TaNb7Mn16Sn8 (space group Fm-3m), double counting: fixed, bands: r2scan, kelvin: 600 / r2SCAN+DMFT at 600 K with a fixed double counting / magnetic ions' share of the states at the poorer edge of the gap by DMFT, taken as 0 if there is no gap or a wide band sets it 0.00 %
orthorhombic strontium tin oxide (space group Pnma), N_O defect, on the 8d position, fractional coordinates 0.22, 0.54, 0.72 / r2SCAN with HSE06 band edges / emission width at 300 K (hole capture at charge -1) 0.59 eV
Na2PtSe2 (space group Cmc21), 300 K / DFT-r2SCAN / lattice thermal conductivity within one 100 nm grain (a) 3.6 W/(m K) / lattice thermal conductivity within one 100 nm grain (b) 0.64 W/(m K) / lattice thermal conductivity within one 100 nm grain (c) 0.52 W/(m K)
BiNbF10 (space group P-1) / r2SCAN+rVV10 / energy above hull 10 meV/atom / cohesive energy 4.18 eV/atom / density 4.62 g/cm³ / formation energy with spin-orbit coupling -2.617 eV/atom